## AlCsTe<sub>2</sub> (#15)
mBEEF results
unit-cell volume (Z = 4): 710.8 Å³

## Bi<sub>2</sub>Sb<sub>2</sub>SSe<sub>5</sub> (#6)
PBE+D3(BJ) results
unit-cell volume: 268.1 Å³
number of formula units Z: 1

## Ga<sub>2</sub>Tl<sub>2</sub>SSe<sub>3</sub> (#156)
r2SCAN+D3(BJ) results
unit-cell volume: 215.9 Å³
number of atoms in the cell: 8

## SnTi<sub>8</sub>GeN<sub>4</sub>O<sub>2</sub> (#44)
r2SCAN results
unit-cell volume: 372.7 Å³
number of atoms in the cell: 32
volume per atom: 11.65 Å³

## Li2ZrTeO6 (R3)
r2SCAN results
unit-cell volume (hexagonal axes): 320.5 Å³
number of atoms in the cell: 30

## PmH<sub>2</sub>Br (#164)
r2SCAN+rVV10 results
unit-cell volume: 135.9 Å³
number of atoms in the cell: 8
volume per atom: 16.99 Å³

## GaMo<sub>2</sub>Ta (#123)
r2SCAN+rVV10 results
unit-cell volume: 63.63 Å³
number of formula units Z: 1

## Al<sub>2</sub>SnCo (#63)
MACE-MPA-0 (machine-learned potential) results
unit-cell volume: 257.6 Å³
number of atoms in the cell: 16

## Al<sub>4</sub>Cu<sub>2</sub>LaSi (#129)
r2SCAN results
unit-cell volume (16 atoms): 279.5 Å³

## In<sub>5</sub>P<sub>3</sub>S<sub>3</sub> (#8)
r2SCAN results
unit-cell volume: 582.6 Å³
number of atoms in the cell: 22
volume per atom: 26.48 Å³

## indium orthotantalate (#36)
SevenNet-l3i5 (machine-learned potential) results
unit-cell volume: 329.7 Å³
number of formula units Z: 4

## Zn<sub>2</sub>Au<sub>2</sub>YSr (#12)
r2SCAN results
unit-cell volume: 274.9 Å³
number of atoms in the cell: 12

## ZrHf<sub>3</sub>S<sub>8</sub> (#111)
PBEsol results
unit-cell volume: 236.6 Å³
number of atoms in the cell: 12

## tin antimonide (#119)
PBEsol results
unit-cell volume: 110.9 Å³
number of formula units Z: 2

## AlWO<sub>4</sub> (#47)
PET-OMAD-S (machine-learned potential) results
unit-cell volume (Z = 2): 122.3 Å³

## Ga<sub>6</sub>UTh (#225)
PBE results
unit-cell volume (Z = 4): 659.5 Å³

## PtTi<sub>2</sub>ScN (#140)
SevenNet-0 (machine-learned potential) results
unit-cell volume: 298.0 Å³
number of atoms in the cell: 20

## CdAmCsPo<sub>3</sub> (#63)
r2SCAN+rVV10 results
unit-cell volume: 958.3 Å³
number of formula units Z: 4

## MoSiP<sub>3</sub>O<sub>11</sub> (#167)
r2SCAN+U results
unit-cell volume (hexagonal axes): 2492 Å³
number of atoms in the cell: 192
volume per atom: 12.98 Å³

## pyrochlore-type lanthanum zirconium oxide
r2SCANh results
unit-cell volume: 1258 Å³
number of atoms in the cell: 88

## rubidium bromide (#221)
PBE results
unit-cell volume (Z = 1): 74.53 Å³

## W<sub>5</sub>Ta<sub>2</sub> (#166)
r2SCAN results
unit-cell volume (hexagonal axes, 21 atoms): 343.9 Å³

## Al<sub>5</sub>Dy<sub>3</sub>O<sub>12</sub> (#230)
HSEsol results
unit-cell volume: 1690 Å³
number of formula units Z: 8

## AgCu (#191)
optB86b-vdW results
unit-cell volume: 99.60 Å³
number of formula units Z: 3
volume per atom: 16.60 Å³